Computed values

| formula | symmetry | functional | remark | total spin moment [μB/formula unit] |
|---|---|---|---|---|
| Gd2O3 | P63/mmc, no. 194 | PBEsol+SOC | another spin order may be lower | 13.91 |
| Cu5CsSe3 | Pmma, no. 51 | DFT-HSE06 | - | 0.00 |
| IrCo2P3I5F9 | C2, no. 5 | DFT-r2SCAN | - | 0.00 |
| Ge5SbTe7 | Cm, no. 8 | r2SCAN+rVV10 | - | 0.00 |
| Fe3MnN4 | P4mm, no. 99 | DFT-r2SCAN | - | 7.39 |
| SrBe2P2 | P-3m1 | r2SCAN+rVV10 | - | 0.00 |
| Fe2KS6 | Fd-3m, no. 227 | PW91 | not the ground state | 3.78 |
| PdV3Sb3 | P21/c, no. 14 | r2SCAN+rVV10 | the magnetic order is undecided | 0.00 |
| Cr2Na4O5 | Fddd, no. 70 | DFT-r2SCAN | - | 0.00 |
| Mn2CuAgAs2 | Pmm2, no. 25 | DFT (LDA) | - | 0.00 |
| InYSe2 | R-3m, no. 166 | r2SCAN+rVV10 | - | 0.00 |
| NiCoHfSi2 | I-4m2, no. 119 | DFT-PBEsol | - | 0.38 |
| Tl5ScO4 | P21/m | r2SCAN+rVV10 | - | 0.00 |
| Cs2LiYSb2 | Ibam | DFT-r2SCAN | - | 0.00 |
| In2Pd3S2 | R-3m, no. 166 | DFT-r2SCAN | - | 0.00 |
| CrCl3 | P63/mcm, no. 193 | r2SCAN+U+rVV10 | - | 0.00 |
| SnRh2Ge | P21, no. 4 | DFT-r2SCAN | - | 0.00 |
| Ni20Nb3B6 | Fm-3m, no. 225 | DFT-r2SCAN | - | 0.00 |
| TiPb2O5 | Pnma, no. 62 | r2SCAN+rVV10 | - | 0.00 |
| CsIr2B2 | Pmna | r2SCAN+rVV10 | - | 0.00 |
| GaTm2SiSe4 | P-3m1, no. 164 | DFT-r2SCAN | 4f moments left out | 0.00 |
| ZrScGe2 | Pmmn, no. 59 | DFT-r2SCAN | - | 0.00 |
| CoFe6Ni7 | P4/mmm | BEEF-vdW | another spin order may be lower | 21.39 |
| SmOs4B4 | P42/n | DFT-r2SCAN | 4f moments left out | 0.00 |
| ZrSiO4 | I41/amd, no. 141 | PBE0 | - | 0.00 |
| Ta2CSe | R-3m, no. 166 | DFT-r2SCAN | - | 0.00 |
| Al8IrNiFe6 | I4/mmm, no. 139 | DFT-PBEsol | doubtful; another spin order may be lower | 3.26 |
| VTaP | Pnma, no. 62 | DFT-PBE | - | 0.00 |
| L10 PtCo | - | DFT-HSE06 | doubtful: the cell isn't fully relaxed | 2.68 |
| PbLi2Br4 | P4/mmm, no. 123 | r2SCAN+rVV10 | - | 0.00 |
| MnNiF6 | P-31c, no. 163 | r2SCAN+U | - | 5.00 |
| Ni4PtCoMn4 | P4/m, no. 83 | optB86b-vdW | not the ground state | 15.56 |